Calculated properties

We ran HSE06 on Ba₂VO₄ (P2₁/c) and found that its theoretical band gap is 2.7 eV.
We ran r2SCAN on Sc₃CoCu (Fmmm) and found that its bulk modulus is 82 GPa.
We ran r2SCAN on hexagonal Pm₂O₃ (at 300 K) and found that its frequency below which heat is carried (50%) is 68 cm-1 and its frequency below which heat is carried (90%) is 278 cm-1.
We ran r2SCAN on LiMgAg₂Au₃ (C2) and found that its formation energy is -0.3 eV/atom.
When a neutral Co vacancy (next to 12 Ni) in Co3Ni7 (C2/m) (30-atom cell) is calculated with PBEsol, the mean outward shift of the defect site's first shell of neighbours is -0.014 Å and the largest shift of a host atom is 0.033 Å.
When electrons in BaSmCuS3 (Cmcm) is calculated with r2SCAN + SOC, the Seebeck coefficient at 300 K (doping 1e+18 per cm³) is -440 μV/K, the Seebeck coefficient at 300 K (doping 1e+19 per cm³) is -246 μV/K and the Seebeck coefficient at 300 K (doping 1e+20 per cm³) is -88 μV/K.
We ran r2SCAN+rVV10 on Ba₈Pd₃P (R-3m) and found that its bulk over shear modulus is 2.50, its longitudinal sound speed is 2.25 km/s, its transverse sound speed is 1.15 km/s, its mean sound speed is 1.29 km/s, its Debye temperature is 107 K and its minimum lattice thermal conductivity is 0.20 W/(m K).
When CsNaHg₂I₆ (R-3) is calculated with r2SCAN+rVV10, the mean Bader charge (Cs) is 0.84 e, the mean Bader charge (Na) is 0.86 e, the mean Bader charge (Hg) is 0.46 e and the mean Bader charge (I) is -0.44 e.
We ran r2SCAN + SOC on ZnTe (Cmcm) (remark: The undoped crystal's own electrons and holes change the coefficient by 10 μV/K or more up to 10²¹ per cm³ at 300 K, up to 10²¹ at 600 K and up to 10²¹ at 900 K, and the second set's often at heavier doping and lower temperature too. Those values hang on the overlap, and on giving electrons and holes the same relaxation time. r2SCAN can close a real gap) and found that its undoped Seebeck coefficient (300 K) is 9 μV/K, its undoped Seebeck coefficient (600 K) is 16 μV/K and its undoped Seebeck coefficient (900 K) is 20 μV/K.
When Mg on Si's site next to a vacancy of Si in 4H-SiC (P63mc) is calculated with HSE06 (remark: Mg_Si–v_Si(-1) can rearrange into a lower defect; the host may rearrange around Mg_Si–v_Si(-1); Mg_Si–v_Si can rearrange into a lower defect), the net spin moment (charge -1) is 1 μB.
We ran rVV10 on Si₂HCl₅ (P2₁/c) (at 0.5 GPa) and found that its lowest optical phonon at the zone centre (negative if imaginary) is 20.73 cm⁻¹.
We ran r2SCAN+U shifted to the HSE06 gap on K₂Co₂PtO₆ (C2/m) and found that its refractive index at long wavelengths is 2.15, its electronic permittivity is 4.60, its refractive index at 589 nm is 2.23, its birefringence at long wavelengths is 0.280, its birefringence at 589 nm is 0.322 and its Abbe number is 19.
We ran r2SCAN on W₂Fe (I4/mcm) and found that its resistivity times mean free path along worst axis is 15.8 ×10⁻¹⁶ Ω m².
We ran r2SCAN on BaCa₅Ag₆ (Cmmm) and found that its resistivity times mean free path along worst axis is 14.3 ×10⁻¹⁶ Ω m².
When IrV3O9 (C2/c) is calculated with r2SCAN+U, the electrons per atom (filled shells, Ir 5d) is 6.7, the band centre from the valence band top (filled shells, Ir 5d) is -3.07 eV, the electrons per atom (filled shells, V 3d) is 2.9, the band centre from the valence band top (filled shells, V 3d) is -5.02 eV, the electrons per atom (filled shells, O 2p) is 4.8 and the band centre from the valence band top (filled shells, O 2p) is -4.44 eV.
When Y₂ZrCu (P4/mmm) is calculated with r2SCAN, the states at the Fermi level is 0.88 per eV per atom.
We ran PBEsol on InGaAlP₃ (Pmm2) and found that its hole mass (harmonic mean over directions) is 0.259 m_e, its shear modulus (Hill average) is 42.26 GPa, its Young's modulus (Hill average) is 107.6 GPa, its Poisson's ratio (Hill average) is 0.273 and its Vickers hardness (empirical estimate) is 6.381 GPa.
When ZnO (P3m1) (-2.4% biaxial strain in the (0001) plane) is calculated with HSE06, the theoretical band gap is 2.4 eV. Experimentally, unstrained ZnO (P63mc) has a band gap of 3.3 eV (298 K).
When CaGaP (Pnma) is calculated with r2SCAN+rVV10, the density is 3.63 g/cm³, the energy above competing phases is 12 meV/atom, the cohesive energy is 3.88 eV/atom and the states at Fermi level is 0.05 per eV per atom.
When ZrTi₂Co (P4/mmm) is calculated with r2SCAN, the nearest neighbours (Ti–Co) is 2.61 Å and the nearest neighbours (Zr–Ti) is 3.01 Å.
We ran r2SCAN+rVV10 on NaCSO3Cl3·H2O (P21/c) and found that its shear modulus is 7.8 GPa, its Young's modulus is 20.3 GPa, its Poisson ratio is 0.31, its density is 2.22 g/cm³, its hydrostatic bulk modulus is 16.7 GPa and its universal anisotropy index is 0.98.
When Ca₂ZrTiN₄ (P4mm) is calculated with SevenNet-l3i5 (machine-learned potential), the elastic constant C11 is 129.9 GPa, the elastic constant C12 is 131.7 GPa, the elastic constant C13 is 89.16 GPa, the elastic constant C33 is 189.4 GPa and the elastic constant C44 is 47.18 GPa.
We ran r2SCAN on TaIrGe (F-43m) and found that its static dielectric constant is 24.
When BaSrCaF₆ (Imm2) is calculated with PBEsol, the formation energy is -3.9 eV/atom.
When CrZr₃₁O₁₅N₃₃ (P1) is calculated with r2SCAN (remark: the magnetic order is undecided), the largest atomic moment is 0.90 μB.
When a HoPt(110) slab (Cmcm) is calculated with r2SCAN, the surface energy is 1.4 J/m2.
We ran r2SCAN+rVV10 on RbK₃Au₂Sb₂ (Pm) and found that its field gradient Vzz (Rb) is -2.31 ×10²¹ V/m², its field gradient's asymmetry (Rb) is 0.37, its quadrupole coupling size (Rb) is 7.47 MHz and its highest NQR line (Rb) is 3.82 MHz.
When Ti₂MoAu (P4/mmm) is calculated with r2SCAN, the lowest optical phonon at the zone centre (negative if imaginary) is 117.3 cm⁻¹.
We ran r2SCAN+rVV10 on LaEuTe4 (P4mm) and found that its states at Fermi level with spin-orbit coupling is 0.77 per eV per atom.
We ran r2SCAN on CaMg₂As₂ (P-3m1) (at 600 K) and found that its median free path (heat carriers) is 13 nm, its median speed (heat carriers) is 2.9 km/s and its median lifetime (heat carriers) is 4.3 ps.
When Ba₂Si (Pnma) is calculated with r2SCAN, the energy above hull is 0.0 meV/atom, the cohesive energy is 3.36 eV/atom and the density is 4.34 g/cm³.
We ran r2SCAN on FePd₂ (I4/mmm) and found that its largest atomic moment is 3.35 μB, its magnetisation is 1.07 T, its size of the spin polarisation at Fermi level is 59 % and its lead of parallel spins over the best other order is 28 meV per magnetic atom.